Simulation summary

Mg₂Be₄Se₃Te₃ (space group P3m1) by LDA → hole mass (harmonic mean over directions) 0.440 m_e